[rev-vdW-DF2] rhombohedral Te₂Se (R3m), at 0.5 GPa: volume = 30.1 Å³ per atom